NaOsO₃ (R-3) / r2SCAN+rVV10 / formation energy per atom -1.43 eV/atom
Cu₂AlGaSe₄ (I-4) / PET-OMAD-S (machine-learned potential) / volume 21.4 Å3/atom